Calculated properties

| Crystal | Space group | Case | Method | Remark | Result | experimental value |
|---|---|---|---|---|---|---|
| Bi2SrSe6 | P-31m | - | r2SCAN meta-GGA | - | density 5.688 g cm⁻³; mean distance to the closest neighbouring atom 2.735 Å; unit-cell parameter a 7.486 Å; c lattice constant 5.892 Å; average of the 2 shortest interatomic distances from the Se site 2.767 Å | - |
| Cd2Sn2Sb3P | C2 | - | r2SCAN meta-GGA | - | density 5.51 g cm⁻³; formation energy ΔEcp relative to the most competing phases 19 meV/atom; E_coh per atom 2.55 eV/atom; electronic DOS g(EF) 0.00 per eV per atom | - |
| amorphous indium tin zinc oxide (Sn/(In+Sn+Zn) = 0.36, Zn/(In+Sn+Zn) = 0.26) | - | - | r²SCAN+rVV10 | a learned potential made the glass | density 6.508 g cm⁻³; Young's modulus E 111.138 GPa; mean coordination of the cations 5.409; average nearest-neighbor bond length 2.090 Å; formation energy per atom -1.729 eV/atom | - |
| Ca3BeO4 | I-42m | - | r2SCAN meta-GGA | - | density 3.094 g cm⁻³; mean distance to the closest neighbouring atom 1.930 Å; unit-cell parameter a 5.400 Å; c lattice constant 7.112 Å; average of the 4 shortest interatomic distances from the Ca site 2.258 Å | - |
| Al2SnCl8 | C2/c | - | r²SCAN+rVV10 | - | density 2.49 g cm⁻³; formation energy ΔEcp relative to the most competing phases 10 meV/atom; E_coh per atom 3.62 eV/atom | - |
| InTiWN2 | P4/nmm | - | r2SCAN meta-GGA | - | density 9.54 g cm⁻³; E_coh per atom 5.63 eV/atom; electronic DOS g(EF) 0.47 per eV per atom | - |
| amorphous Ti0.62Nb0.23La0.1Zr0.05O2.06 | - | - | r²SCAN+rVV10 | a learned potential made the glass | density 4.52 g cm⁻³ | - |
| VCoSi | P-62m | - | r2SCAN meta-GGA | - | density 6.40 g cm⁻³; formation energy ΔEcp relative to the most competing phases 53 meV/atom; E_coh per atom 5.19 eV/atom; electronic DOS g(EF) 0.78 per eV per atom | - |
| GaAlCaSe4 | Ama2 | - | r2SCAN meta-GGA | - | density 4.221 g cm⁻³; mean distance to the closest neighbouring atom 2.503 Å; unit-cell parameter a 10.69 Å; b-axis length 10.67 Å; c lattice constant 6.249 Å; average of the 8 shortest interatomic distances from the Ca site 3.176 Å | - |
| AlTaWO7 | C2 | no spin | r²SCAN+rVV10 | - | density 7.82 g cm⁻³; E_coh per atom 6.87 eV/atom | - |
| ReKF6 | Fm-3m | - | DFT (PBEsol) | - | density 3.047 g cm⁻³; mean distance to the closest neighbouring atom 1.993 Å; unit-cell parameter a 9.043 Å; average of the 6 shortest interatomic distances from the K site 2.618 Å | - |
| InB | R-3m | - | r2SCAN meta-GGA | - | density 6.40 g cm⁻³; formation energy ΔEcp relative to the most competing phases 370 meV/atom; E_coh per atom 3.92 eV/atom; electronic DOS g(EF) 0.31 per eV per atom | - |
| Na2TeO4 | Pbcn | - | r2SCAN meta-GGA | - | density 4.34 g cm⁻³; E_coh per atom 3.81 eV/atom | density = 4.28 g/cm³ (orthorhombic, measured density) |
| Al4SiC2 | P63/mmc | - | r2SCAN meta-GGA | - | density 3.04 g cm⁻³; formation energy ΔEcp relative to the most competing phases 158 meV/atom; E_coh per atom 4.90 eV/atom; electronic DOS g(EF) 0.09 per eV per atom | - |
| 2H-SnS2 | P-3m1 | - | r²SCAN+rVV10 | - | density 4.39 g cm⁻³; formation energy ΔEcp relative to the most competing phases -86 meV/atom; E_coh per atom 3.73 eV/atom | density = 4.5 g/cm³ (berndtite, synthetic), cohesive energy = 3.49 eV per atom (heats of formation) |
| beta-MoMgO4 | C2/m | - | r²SCAN+rVV10 | - | density 3.85 g cm⁻³; formation energy ΔEcp relative to the most competing phases 18 meV/atom; E_coh per atom 5.71 eV/atom | - |